First-principles data

## Y2Zn6Ga (space group P-3m1, No. 164)
PET-MAD-S 1.6 (machine-learned potential) results
conventional cell volume: 159.6 Å³
number of formula units Z: 1